First-principles data

Te vacancy in AgGaTe2 [I-42d] was studied in HSE06, where its emission width at 300 K (hole capture at charge -1) equals 0.25 eV.

Within r²SCAN with HSE06 band edges, Fe replacing Zn in monoclinic La₂ZnPtO₆ [P2₁/c] (remark: further charges may be stable) is found to have an emission width at 300 K (hole capture at charge 0) of 0.38 eV.

Within r²SCAN with HSE06 band edges, La on the Zr site in monoclinic La₂Zr₂O₇ [C2/m] is found to have an emission width at 300 K (electron capture at charge 0) of 0.75 eV.

Within r²SCAN with HSE06 band edges, Cl on O's site in Mg2(BO3)F [Pnma] (site 4c at 0.03 0.25 0.86) is found to have an emission width at 300 K (hole capture at charge -1) of 1.13 eV.